DFT results

formula & symmetry & theory & result & observed \\
\hline
LiGaTeS & I212121 & HSE & calculated band gap 3.0 eV & - \\
orthorhombic BaSm2ZnO5 & Pnma & HSE & static ε_r 24 & static permittivity = 18.5 (ceramic, microwave frequency (GHz)) \\
rhombohedral In7P2As3Sb2 & R3m & HSE & E_form -0.3 eV atom⁻¹ & - \\
trigonal Ge2Te3 & P-31m & r2SCAN+D4 & B_0 14 GPa & - \\
Tl4InF5 & I4 & r²SCAN & V/N 21 Å^3/atom & - \\
orthorhombic Sr2Co2GaC & Immm & r²SCAN & principal EFG component V_zz at the Sr site 6.66 ×10²¹ V/m²; η_Q(Sr) 0.57; magnitude of the Sr quadrupole coupling constant 49.2 MHz; highest nuclear quadrupole resonance frequency of strontium 7.97 MHz; principal EFG component V_zz at the Co site 4.98 ×10²¹ V/m²; η_Q(Co) 0.38 & - \\
triclinic C12H10AgN5O3 & P-1 & r2SCAN + spin-orbit coupling & spin splitting ΔE_VB 0.00 meV; k-linear spin-splitting coefficient of the valence band 0.00 eV Å; conduction band spin-splitting energy 0.00 meV; SOC-induced spin-splitting parameter α (conduction band) 0.00 eV Å & - \\
trigonal Ti3TaIn2C2 & P3m1 & HSE & V/N 15 Å^3/atom & - \\
orthorhombic Ag2GeTe2Se & Cmc2_1 & HSE & calculated band gap 0.6 eV & - \\
tetragonal Ru2FeSi & P4/mmm & r²SCAN & number of 4d electrons per ruthenium atom in filled states 7.5; band center ε_4d − E_F of occupied Ru states -2.96 eV; number of 3d electrons per iron atom in filled states 6.4; band center ε_3d − E_F of occupied Fe states -3.79 eV; number of 3p electrons per silicon atom in filled states 2.7; band center ε_3p − E_F of occupied Si states -4.91 eV & - \\
luzonite Cu3AsS4 & - & HSE06 + spin-orbit coupling & Seebeck coefficient at zero doping and T = 600 K -13 μV K⁻¹; Seebeck coefficient at zero doping and T = 900 K 40 μV K⁻¹ & - \\
rutile SnO2 & P42/mnm & BLYP & high-frequency dielectric constant 5.10 & electronic permittivity = 4 (rutile) \\